First-principles data

orthorhombic Tb-Pd-Ga compound TbPdGa2 in Cmcm by r2SCAN (remark: 4f moments left out) -> magnetic moment 0.00 μB per formula unit
chiolite-type Na5Fe3F14 in P4/mnc by r2SCAN+U -> net moment 5.00 μB/formula unit
LiCdZnInTe4 in I-4 by HSE06 -> net moment 0.00 μB per formula unit
PtTl2 in I4/mcm by PBE -> total spin moment 0.00 μB/formula unit
rhombohedral CsGeF3 in R3m by HSE06 -> total spin moment 0.00 μB per formula unit
monoclinic Fe-Pt compound FePt5 in C2/m by PBEsol -> magnetic moment per formula unit 4.48 μB
cubic ScVF6 (scandium vanadium fluoride) in Fm-3m by vdW-DF-cx (remark: other calculations of this phase find no net moment) -> magnetic moment 2.0 μB per formula unit
monoclinic Ba-Pd-Cu compound Ba12Pd5Cu in C2/m by r2SCAN+rVV10 -> total spin moment 0.00 μB/formula unit
monoclinic Si2H6BrCl in Cm by r2SCAN+D4 -> magnetic moment 0.00 μB/formula unit
cubic Ti-Cu compound TiCu2 in Fd-3m by PBEsol+SOC (remark: another spin order may be lower) -> net magnetic moment 1.72 μB/formula unit
orthorhombic chromium(III) oxychloride in Pmmn by LDA (remark: in its own antiferromagnetic order) -> net magnetic moment 0.00 μB per formula unit
tetragonal CdTiS3 (cadmium titanium sulfide) in I-42d by r2SCAN -> net magnetic moment per formula unit 0.00 μB